Simulation summary

Calculations on Ga$_{5}$Mn$_{2}$Hf (No. 139) with DFT-r2SCAN (remark: the magnetic order is undecided) yield a total spin moment per formula unit of 6.10 μB. With DFT (LDA), we obtain for Fe$_{5}$Mn$_{2}$Ti (No. 139) (remark: another spin order may be lower) a total magnetic moment per formula unit of 2.94 μB. With DFT-r2SCAN, we obtain for Ba$_{2}$AsO$_{4}$Cl (No. 57) a net magnetic moment per f.u. of 0.00 μ_B. With r2SCAN+U, we obtain for NaCo3F8 (P-1) a total spin moment of 4.00 μB/formula unit. With WC, we obtain for ZrTaV2O6 (R3) (remark: another spin order may be lower) a magnetic moment of 4.80 μB/formula unit. Calculations on Ho5SiS5 (Cm) with DFT-r2SCAN (remark: 4f moments left out) yield a net magnetic moment of 0.00 μB per formula unit. Calculations on BaZn2Si2 (I4/mmm) with DFT-r2SCAN yield a total magnetic moment per formula unit of 0.00 μB. Calculations on Sr$_{2}$Al$_{2}$TiGeO$_{12}$B$_{2}$ (No. 148) with DFT-r2SCAN yield a total spin moment of 0.00 μB per formula unit. With optB86b-vdW, we obtain for InPtZrLi (No. 216) a magnetic moment per formula unit of 0.00 μB. Calculations on DyMn2Ge2 (I4/mmm) with DFT-PBEsol (remark: other calculations of this phase find no net moment) yield a net moment per formula unit of 8.61 μB. Calculations on PbBi4Ta2O11Te (P2/c) with DFT-r2SCAN yield a net magnetic moment per f.u. of 0.00 μ_B. With r2SCANh, we obtain for ScYSe$_{2}$ (No. 160) a net moment per formula unit of 0.00 μB.